Calculated properties

Crystal; Space group; Case; Method; Remark; Result
TiVMoCo; F-43m; -; r2SCAN; -; "imaginary dielectric function ε_2 (interband only) at 0.5 eV 60; imaginary dielectric function ε_2 (interband only) at 0.75 eV 69; imaginary dielectric function ε_2 (interband only) at 1 eV 64; imaginary dielectric function ε_2 (interband only) at 1.25 eV 49; imaginary dielectric function ε_2 (interband only) at 1.5 eV 44; imaginary dielectric function ε_2 (interband only) at 2 eV 49"
VTe2; R-3m; -; r²SCAN+rVV10; -; magnetization M 0.00 μ_B/atom
In2AlSb3; I-4m2; mobile electrons; r²SCAN + SOC; The undoped crystal's own electrons and holes change the coefficient by 10 μV/K or more up to 10¹⁸ per cm³ at 900 K, and the second set's often at heavier doping and lower temperature too. Those values hang on the gap, and on giving electrons and holes the same relaxation time. r2SCAN usually makes a gap too narrow. HSE06 gives these bands a gap of 0.70 eV; "S (900 K, doping 1e+18 cm⁻³) -351 μV K⁻¹; S (900 K, doping 1e+19 cm⁻³) -271 μV K⁻¹; S (900 K, doping 1e+20 cm⁻³) -183 μV K⁻¹"
TlRaIO6; P312; at T = 600 K; r2SCAN; -; "cubic anharmonic force as a percentage of the harmonic force at classical thermal displacements 19; 4ph percentage of the scattering rate of heat-carrying modes 22; coherence contribution to lattice thermal conductivity in percent 27"
YPd2Bi; Pmmn; -; r2SCAN; -; density of states at the Fermi energy 0.18 per eV per atom
ordered Ta0.5Nb0.5Ir; P4/mmm; -; r2SCAN; -; "asymmetry parameter of the electric field gradient at Ta 0.00; asymmetry parameter of the electric field gradient at Nb 0.00"
CaMn2O8; P-3m1; -; r²SCAN+D3(BJ); -; average volume per atom 14.3 A^3/atom
AuScTe3; P21/m; -; r²SCAN+rVV10; -; average volume per atom 29.2 A^3/atom